First-principles data

| compound | symmetry | system | functional | remark | result | measured |
|---|---|---|---|---|---|---|
| Hf3O3N2 | Cm | - | r²SCAN shifted to the HSE06 gap | - | direct absorption onset at α = 1 μm⁻¹ 4.64 eV; theoretical onset–gap separation (E_onset − E_gap) 0.21 eV; direct absorption onset at α = 10 μm⁻¹ 4.68 eV; coefficient of direct absorption for 589 nm light 0.00 per μm; ideal solar conversion efficiency of a 0.5 micron thick PV cell without phonon-assisted absorption 0.0 % | - |
| LiMn3(HSeO3)6(SeO3)2 | R-3 | - | r²SCAN+U | - | conduction-band density-of-states effective mass 1.8 m0; effective density of states for electrons at T = 300 K 5.8e+19 cm^-3; energy of the next same-spin conduction band above the lowest conduction band 0.47 eV; spin splitting between the conduction band edges 1.74 eV; valence-band hole effective mass 11 m0; DOS effective mass m*_DOS (holes) 10 m0 | - |
| BaCrC | P4/nmm | - | r²SCAN+rVV10 | - | N_5d(E_F) of Ba in states/(eV·Ba atom) 0.43; N_3d(E_F) of Cr in states/(eV·Cr atom) 0.67; N_2p(E_F) of C in states/(eV·C atom) 0.11 | - |
| (10-11)-oriented PbTaS2 surface | P6_3/mmc | outermost layer half a plane of S, subsurface Pb | r2SCAN | - | work function 4.8 eV | - |
| (100)-oriented TmAG surface | Pm | - | r2SCAN | - | surface formation energy 1.6 J m⁻² | - |
| cadmium telluride | R-3m | - | r²SCAN+rVV10 | - | ΔE_f -0.4 eV per atom | CdTe (F-43m): formation enthalpy = -92 kJ/mol (298 K) |
| Zn3WN4 | I-42m | - | PBEsol | doubtful | conduction-band effective mass 0.64 m0 | - |
| HfZrO4 | Pc | Ta on Hf's site next to a vacancy of O, an ordered alloy | r2SCAN | some electrons of Ta_Hf(-3) may be the host's own | pair binding energy (Ta_Hf^-3 + V_O^0 -> (Ta_Hf–V_O)^-3, positive if bound) 1.25 eV | - |